Calculated properties

At the r2SCAN meta-GGA level, monoclinic PtYCa<sub>2</sub> (space group #14) shows a volume of the unit cell (Z = 4) of 494.4 Å³.
According to GGA-PBEsol, cubic SnTi<sub>2</sub>BaO<sub>6</sub> (space group #225) has a volume of the unit cell (40 atoms) of 490.9 Å³.
According to r2SCAN meta-GGA, orthorhombic Ni<sub>6</sub>Fe<sub>2</sub>Cr (space group #69) has a volume of the unit cell of 397.1 Å³, a number of formula units Z of 4 and a volume per atom of 11.03 Å³.
At the PET-OMat-S (machine-learned potential) level, tetragonal Zn<sub>10</sub>TiZr<sub>7</sub>Hf<sub>2</sub> (space group #107) shows a volume of the unit cell of 728.3 Å³ and a number of formula units Z of 2.
According to r2SCAN+rVV10, trigonal In<sub>2</sub>Zn<sub>3</sub>S<sub>6</sub> (space group #156) has a volume of the unit cell of 234.1 Å³, a number of formula units Z of 1 and a volume per atom of 21.28 Å³.
According to r2SCAN+D3(BJ), monoclinic Ta<sub>2</sub>Hf<sub>2</sub>TeS<sub>3</sub>Se<sub>4</sub> (space group #8) has a volume of the unit cell of 558.4 Å³ and a number of formula units Z of 2.
At the r2SCAN+rVV10 level, rhombohedral Ti<sub>2</sub>MgS<sub>4</sub> (space group #160) shows a volume of the unit cell (hexagonal axes, Z = 6) of 820.7 Å³.
According to MACE-MPA-0 (machine-learned potential), rhombohedral Cu<sub>4</sub>Mo (space group #166) has a volume of the unit cell (hexagonal axes) of 193.4 Å³ and a number of formula units Z of 3.